DFT results

When the Si_Sc–N_O pair in cubic scandium oxide is calculated with r2SCAN meta-GGA (remark: N_O–Si_Sc(+6) may not be converged; the host may rearrange around N_O–Si_Sc(+6)), the transition level above valence band (+6/+5) is -0.07 eV. We ran HSE06 hybrid DFT on Ta_i in MgTa2O6 (magnesium tantalate) (P42/mnm, no. 136) and found that its transition level above valence band (0/-1) is 4.13 eV and its transition level below conduction band (0/-1) is 0.27 eV. When Cd_S in CdBeS2 (I-42d, no. 122) is calculated with HSE06 hybrid DFT, the transition level above valence band (+2/+1) is 2.23 eV, the transition level below conduction band (+2/+1) is 1.29 eV, the transition level above valence band (+1/0) is 2.52 eV, the transition level below conduction band (+1/0) is 1.00 eV, the transition level above valence band (0/-1) is 3.29 eV and the transition level below conduction band (0/-1) is 0.23 eV. When V_Sr in SrMg3SiN4 (I41/a, no. 88) is calculated with DD-RSH-CAM, the transition level above valence band (-1/-2) is 1.16 eV and the transition level below conduction band (-1/-2) is 3.25 eV. We ran HSE06 hybrid DFT on V_Sb in OsSbSe (P21/c, no. 14) and found that its transition level above valence band (0/-1) is 0.73 eV, its transition level below conduction band (0/-1) is 1.06 eV, its transition level above valence band (-1/-2) is 1.13 eV, its transition level below conduction band (-1/-2) is 0.66 eV, its transition level above valence band (-2/-3) is 1.42 eV and its transition level below conduction band (-2/-3) is 0.37 eV. We ran r2SCAN with HSE06 band edges on Mg_Er in TbErAg2Se4 (Cmm2, no. 35) (remark: 4f levels left out) and found that its transition level above valence band (0/-1) is 0.02 eV and its transition level below conduction band (0/-1) is 1.80 eV. We ran r2SCAN meta-GGA on Ca_Si in amorphous SiO (atomic ratio Si:O = 33.3:66.7) (mean over sites) (remark: the same calculation in HSE06 failed its lab check; a learned potential made the glass) and found that its transition level above valence band (0/-1) is 2.14 eV, its transition level above valence band (-1/-2) is 2.89 eV and its transition level above valence band (0/-2) is 2.51 eV. We ran HSE06 hybrid DFT on K_i in KNaS (Pnma, no. 62) and found that its transition level above valence band (+1/0) is 3.54 eV and its transition level below conduction band (+1/0) is 0.07 eV. We ran r2SCAN+rVV10 with HSE06 band edges on V_Se in Mg2CdSeS2 (Cmc21, no. 36) and found that its transition level above valence band (+2/0) is 1.63 eV and its transition level below conduction band (+2/0) is 1.81 eV. We ran DD-RSH-CAM on N_O in ZnGa3ON3 (P1, no. 1) (site 1a at 0.16 0.83 0.45) (remark: further charges may be stable) and found that its transition level above valence band (0/-1) is 0.75 eV and its transition level below conduction band (0/-1) is 2.46 eV. We ran r2SCAN with HSE06 band edges on F_Te in ternary skutterudite Co2Ge3Te3 (site 18f at 0.02 0.18 0.33) (remark: further charges may be stable) and found that its transition level above valence band (+1/0) is 1.08 eV and its transition level below conduction band (+1/0) is 0.02 eV. We ran r2SCAN with HSE06 band edges on N_O in brownmillerite dicalcium aluminate (site 8c at 0.14 0.06 0.48) (remark: further charges may be stable) and found that its transition level above valence band (+2/0) is 0.78 eV, its transition level below conduction band (+2/0) is 4.52 eV, its transition level above valence band (0/-1) is 2.02 eV and its transition level below conduction band (0/-1) is 3.28 eV. We ran r2SCAN with HSE06 band edges on Mo_V in NaVO2F2 (P21, no. 4) (remark: further charges may be stable; Its formation energy is below zero at every Fermi level, so either the crystal takes up this defect in bulk, or a competing phase that would limit it isn't listed) and found that its transition level above valence band (+1/0) is 2.70 eV and its transition level below conduction band (+1/0) is 1.16 eV. When Y_i in scheelite-type yttrium orthovanadate is calculated with r2SCAN with HSE06 band edges (remark: further charges may be stable), the transition level above valence band (+3/+2) is 1.33 eV and the transition level below conduction band (+3/+2) is 3.07 eV. We ran DD-RSH-CAM on Li_Zn in ZnIn2TeSe3 (P1, no. 1) (remark: further charges may be stable) and found that its transition level above valence band (0/-1) is 0.23 eV and its transition level below conduction band (0/-1) is 1.75 eV. When the La_Zr–La_Hf pair in ordered Hf0.5Zr0.5O2 (Pc, no. 7) (an ordered alloy) is calculated with HSE06 hybrid DFT (remark: the host may rearrange around La_Hf–La_Zr(+2); the host may rearrange around La_Hf–La_Zr(+1)), the transition level above valence band (+2/+1) is 0.52 eV and the transition level below conduction band (+2/+1) is 5.06 eV.